Calculated properties

Crystal	Symmetry	Method	Result
La2CoPt3As4	P-4m2	r2SCAN + spin-orbit coupling	orbital moments (spins along c, Co) 0.052 μB
Li4CrOsO6	C2	r2SCAN + spin-orbit coupling	orbital moments (spins along b, Cr) -0.026 μB
Co2NiGa4	I4/mmm	r2SCAN + spin-orbit coupling	orbital moments (spins along a, Co) 0.029 μB
ZnFeRhO4	Imma	r2SCAN + spin-orbit coupling	orbital moments (spins along [014], Rh) 0.003 μB; orbital moments (spins along a, Rh) 0.001 μB
Fe2PtAu	Pmmm	r2SCAN + spin-orbit coupling	orbital moments (spins along b, Au) 0.031 μB; orbital moments (spins along c, Au) 0.039 μB
MnAuAsO	P4/nmm	r2SCAN + spin-orbit coupling	orbital moments (spins along c, Au) 0.032 μB
CoNiCuGe	F-43m	r2SCAN + spin-orbit coupling	orbital moments (spins along c, Co) 0.049 μB; orbital moments (spins along c, Ni) 0.003 μB; orbital moments (spins along a, Co) 0.052 μB; orbital moments (spins along a, Ni) -0.002 μB
Co3Pt	Pmmn	r2SCAN + spin-orbit coupling	orbital moments (spins along c, Pt) 0.083 μB
CaCu5-type ThCo5	-	r2SCAN + spin-orbit coupling	orbital moments (spins along c, Th) -0.046 μB; orbital moments (spins along a, Th) -0.032 μB
CoNi6Rh2	C2/m	r2SCAN + spin-orbit coupling	orbital moments (spins along b, Co) 0.072 μB
cubic antiperovskite Ba3SnN	-	r2SCAN + spin-orbit coupling	orbital moments (spins along a, N) -0.013 μB
MoMnCo2	Fm-3m	r2SCAN + spin-orbit coupling	orbital moments (spins along a, Mo) -0.009 μB; orbital moments (spins along a, Mn) 0.011 μB; orbital moments (spins along a, Co) 0.051 μB
YNi4Ag	F-43m	r2SCAN + spin-orbit coupling	orbital moments (spins along a, Ni) 0.037 μB
YFe2Al	Pmma	r2SCAN + spin-orbit coupling	orbital moments (spins along c, Y) -0.002 μB
Ni2Cu3	R-3m	r2SCAN + spin-orbit coupling	orbital moments (spins along c, Ni) 0.048 μB; orbital moments (spins along a, Ni) 0.050 μB
Ni4Rh4Pt	I4/mmm	r2SCAN + spin-orbit coupling	orbital moments (spins along c, Ni) 0.055 μB